Computed values

InGaMgSe4 in R3m | PBEsol+D3 | volume per atom: 25.2 Å3/atom